## orthorhombic Ta-Ni-Al compound TaNiAl (space group #74)
r2SCAN results
real dielectric function ε1(633 nm): -2.1
imaginary relative permittivity (2nk) at 633 nm: 22

## tetragonal Ca-La-Mg compound CaLa₂Mg₃ (space group #123)
r2SCAN results
real dielectric function ε1(633 nm): -7.2
imaginary relative permittivity (2nk) at 633 nm: 17

## tetragonal copper titanium tantalum sulfide (Cu₆TiTaS₈) (space group #115)
r2SCAN results
real dielectric function ε1(633 nm): 7.0
imaginary relative permittivity (2nk) at 633 nm: 0.90

## CaTaIr (space group P4/nmm)
r2SCAN results
real dielectric function ε1(633 nm): 8.8
imaginary relative permittivity (2nk) at 633 nm: 12

## cubic silver manganese oxide (AgMnO₃) (space group #204)
r²SCAN+U results
real dielectric function ε1(633 nm): 5.9
imaginary relative permittivity (2nk) at 633 nm: 5.6